Computed values

1. Ir$_2$Mo [Cmcm]: r²SCAN molybdenum 4d density of states at the Fermi energy per eV per molybdenum atom 0.50, iridium 5d density of states at the Fermi energy per eV per iridium atom 0.65